Simulation summary

Within r²SCAN+rVV10, Tl3AgTe2 in P21/c is found to have a single-crystal elastic constant C44 of 13.6 GPa, a single-crystal elastic constant C55 of 10.3 GPa, a single-crystal elastic constant C66 of 7.5 GPa, a single-crystal elastic constant C15 of -3.8 GPa, a single-crystal elastic constant C25 of -2.8 GPa and a single-crystal elastic constant C35 of 1.9 GPa.

Cu2CoLa2 in C2/m, No. 12 was studied in DFT-r2SCAN, where its single-crystal elastic constant C11 equals 77.0 GPa, its single-crystal elastic constant C12 equals 46.4 GPa, its single-crystal elastic constant C13 equals 47.4 GPa, its single-crystal elastic constant C22 equals 77.3 GPa, its single-crystal elastic constant C23 equals 40.9 GPa and its single-crystal elastic constant C33 equals 81.5 GPa.

Sc6GeAs3S2 in C2/m, No. 12 was studied in DFT-r2SCAN, where its single-crystal elastic constant C11 equals 201 GPa, its single-crystal elastic constant C12 equals 38.4 GPa, its single-crystal elastic constant C13 equals 39.3 GPa, its single-crystal elastic constant C22 equals 164 GPa, its single-crystal elastic constant C23 equals 72.3 GPa and its single-crystal elastic constant C33 equals 163 GPa.

Pd4Ti2ZrSb4 in Pm, No. 6 was studied in DFT-r2SCAN, where its single-crystal elastic constant C46 equals 0.9 GPa.

Within r²SCAN+rVV10, Ag2FeSnSe4 in Pmn21 is found to have a single-crystal elastic constant C44 of 11.3 GPa, a single-crystal elastic constant C55 of 9.8 GPa and a single-crystal elastic constant C66 of 9.0 GPa.

Within DFT-r2SCAN, BaSrSn2 in Pmc21 is found to have a single-crystal elastic constant C44 of 16.9 GPa, a single-crystal elastic constant C55 of 29.1 GPa and a single-crystal elastic constant C66 of 21.6 GPa.

Ti2Ni4GaAl in P4/mmm was studied in DFT-r2SCAN, where its single-crystal elastic constant C11 equals 294 GPa, its single-crystal elastic constant C12 equals 96.2 GPa, its single-crystal elastic constant C13 equals 160 GPa, its single-crystal elastic constant C33 equals 228 GPa, its single-crystal elastic constant C44 equals 98.6 GPa and its single-crystal elastic constant C66 equals 34.0 GPa.

RuCuZn4 in C2/m was studied in DFT-r2SCAN, where its single-crystal elastic constant C46 equals 22.6 GPa.